* PdAu3Zn4 in P4/mmm: r2SCAN+D3(BJ)-ATM+SOC unit-cell volume 120.0 Å³, number of formula units Z 1